Calculated properties

marcasite-type osmium diantimonide was studied in revPBE, where its cell volume (Z = 2) equals 133.9 Å³.

Within PBEsol, CaBa (Pmmn, No. 59) is found to have a cell volume of 191.4 Å³ and a number of atoms in the cell of 4.